DFT results

Ba8Y4CuW3O24 (space group I4/mmm) by r²SCAN => net moment 0.00 μB/formula unit
ytterbium niobium nitride YbNbN2 (space group R-3m) by r²SCAN => net moment 0.00 μB/formula unit
BiAuOSe (space group Cmme) by HSE06+D3 => net moment 0.00 μB/formula unit
SrCrC3I4 (space group C2/m) by r²SCAN+rVV10 => net moment 0.00 μB/formula unit
marcasite-type FeSe2 by optB86b-vdW => net moment 0.00 μB/formula unit
cesium tin selenide Cs2Sn3Se7 (space group P1) by r²SCAN+rVV10 => net moment 0.00 μB/formula unit
intermetallic Rh2Ni3 (space group Immm) by r²SCAN (remark: doubtful) => net moment 4.24 μB/formula unit
aluminum niobium oxide AlNbO3 (space group Pmn2_1) by r²SCAN => net moment 0.00 μB/formula unit
lead bismuth oxide Pb2Bi2O7 (space group Cc) by r²SCAN => net moment 0.00 μB/formula unit
Mn2CoPtNi2 (space group P4mm) by HSE (remark: another spin order may be lower) => net moment 11.72 μB/formula unit
CoHfS3 (space group P21/m) by r²SCAN+rVV10 => net moment 0.00 μB/formula unit
barium iron oxide BaFeO3 (space group P6_3/mmc) by WC (remark: other calculations of this phase find no net moment) => net moment 2.0 μB/formula unit
barium silver oxide Ba2AgO3 (space group Immm) by r²SCAN => net moment 0.00 μB/formula unit
Na2ZrS3 (space group C2/m) by HSE => net moment 0.00 μB/formula unit
RbSb2O3I (space group R3m) by r²SCAN => net moment 0.00 μB/formula unit
intermetallic Fe3PtCo2 (space group Cmmm) by GGA-PBEsol (remark: another spin order may be lower) => net moment 11.25 μB/formula unit
CsTaTe3 (space group P63/mmc) by r²SCAN+rVV10 => net moment 0.00 μB/formula unit
Be2CON2 (space group P6_3cm) by r²SCAN+rVV10 => net moment 0.00 μB/formula unit
intermetallic Ti4RuZn3 (space group P4/mmm) by r²SCAN => net moment 0.00 μB/formula unit
calcium cobalt silicide CaCo9Si4 (space group I4/mcm) by r²SCAN => net moment 9.19 μB/formula unit
K3Pd2AuH7 (space group P2/m) by r²SCAN+rVV10 => net moment 0.00 μB/formula unit
marokite (CaMn2O4) by r²SCAN+U (remark: in its own antiferromagnetic order) => net moment 0.00 μB/formula unit
barium iron tantalum oxide Ba2FeTaO6 (space group P4/mmm) by SCAN (remark: not the ground state) => net moment 4.73 μB/formula unit
lanthanum cobalt gallium boride LaCo2Ga2B (space group P4/mmm) by optB88-vdW => net moment 1.26 μB/formula unit
iron scandium oxide FeScO3 (space group Pnma) by r²SCAN => net moment 0.00 μB/formula unit
Si7P3H13 (space group P1) by r²SCAN => net moment 0.00 μB/formula unit
copper nickel oxide Cu4Ni5O9 (space group C2/m) by r²SCAN => net moment 0.00 μB/formula unit
niobium chromium silicide NbCrSi (space group P-62m) by r²SCAN => net moment 2.2 μB/formula unit
lithium rhenium iodide Li2ReI6 (space group P-31m) by r²SCAN => net moment 0.00 μB/formula unit
Gd2FeIr3 (space group R-3m) by GGA-PBE => net moment 11.68 μB/formula unit
cesium sodium zinc arsenide CsNa2Zn3As3 (space group P6_3/mcm) by r²SCAN => net moment 0.00 μB/formula unit
nickel niobium silicide Ni2NbSi (space group Pm) by r²SCAN => net moment 0.00 μB/formula unit